Computed values

Formula; Symmetry; Theory; Energy difference ΔE with respect to the Ama2 phase [meV/atom]
chalcopyrite AgAlS2; I-42d; LDA; -94.92